According to Boltzmann equation in the hybrid HSE06, indium tellurate (P42/mnm) (temperature: 300) has an orientationally averaged κph at room temperature from the BTE with HSE06 force constants of 20.90 W/m-K, a HSE06-BTE phonon thermal conductivity at room temperature, minimised over all directions of 20.16 W/m-K, a highest-to-lowest directional ratio of lattice thermal conductivity κl at room temperature obtained by solving the BTE with HSE06 of 1.11, a mean relative phonon linewidth at room temperature (BTE, HSE06) of 1.10 % and a relative coherence contribution to the lattice thermal conductivity at room temperature (BTE, HSE06) of 1.69 %. According to Boltzmann equation in the hybrid HSE06+D3, tetradymite-type Bi2SeTe2 (temperature: 300) (remark: relaxed again to a c axis 8% shorter than its try's) has an orientationally averaged κph at room temperature from the BTE with HSE06 force constants of 2.42 W/m-K, a HSE06-BTE phonon thermal conductivity at room temperature, minimised over all directions of 1.43 W/m-K, a highest-to-lowest directional ratio of lattice thermal conductivity κl at room temperature obtained by solving the BTE with HSE06 of 2.04, a mean relative phonon linewidth at room temperature (BTE, HSE06) of 1.72 % and a relative coherence contribution to the lattice thermal conductivity at room temperature (BTE, HSE06) of 4.52 %. Experimentally, Bi2SeTe2 (R-3m) has a thermal conductivity of 1.56 W/(m K). According to Boltzmann equation in the hybrid HSE06, InAl4N5 (Cmc21) (temperature: 300, grain: 20) has an orientationally averaged κph at room temperature from the BTE with HSE06 force constants of 66.87 W/m-K, a HSE06-BTE phonon thermal conductivity at room temperature, minimised over all directions of 50.46 W/m-K, a highest-to-lowest directional ratio of lattice thermal conductivity κl at room temperature obtained by solving the BTE with HSE06 of 1.58, a mean relative phonon linewidth at room temperature (BTE, HSE06) of 0.30 %, a relative coherence contribution to the lattice thermal conductivity at room temperature (BTE, HSE06) of 0.00 % and an isotropically averaged κph for 20 nm grains at room temperature at the HSE06 level of 10.3 W/m-K. According to Boltzmann equation in the hybrid HSE06, the strontium chromium fluoride SrCrF5 (C2/c) (temperature: 300) (remark: without scattering by spins) has an orientationally averaged κph at room temperature from the BTE with HSE06 force constants of 2.73 W/m-K, a HSE06 lattice thermal conductivity along the least conductive direction at room temperature of 1.90 W/m-K and a lattice thermal conductivity anisotropy κ_max/κ_min at room temperature (HSE06) of 1.7. According to Boltzmann equation in the hybrid HSE06+D3, Bi3Te2Se (P-3m1) (temperature: 300) (remark: without scattering by electrons; metallic, and in good metals electrons carry most of the heat; the lattice part leaves out scattering by electrons, so may be too high) has an orientationally averaged κph at room temperature from the BTE with HSE06 force constants of 1.84 W/m-K, a HSE06-BTE phonon thermal conductivity at room temperature, minimised over all directions of 0.98 W/m-K and a highest-to-lowest directional ratio of lattice thermal conductivity κl at room temperature obtained by solving the BTE with HSE06 of 2.31. According to Boltzmann equation in the hybrid HSE06, rocksalt nickelous oxide (temperature: 300) (remark: without scattering by spins) has an orientationally averaged κph at room temperature from the BTE with HSE06 force constants of 39.50 W/m-K, a HSE06-BTE phonon thermal conductivity at room temperature, minimised over all directions of 39.50 W/m-K and a highest-to-lowest directional ratio of lattice thermal conductivity κl at room temperature obtained by solving the BTE with HSE06 of 1.00. In experiments on it, the thermal conductivity is 0.4 W/(cm K), or 40 W/(m K) (273 K). At the Boltzmann equation in the hybrid HSE06 level, CdGaSbTe (R3m) (temperature: 300) shows an orientationally averaged κph at room temperature from the BTE with HSE06 force constants of 8.01 W/m-K, a HSE06-BTE phonon thermal conductivity at room temperature, minimised over all directions of 6.73 W/m-K, a highest-to-lowest directional ratio of lattice thermal conductivity κl at room temperature obtained by solving the BTE with HSE06 of 1.28 and a mean relative phonon linewidth at room temperature (BTE, HSE06) of 0.97 %.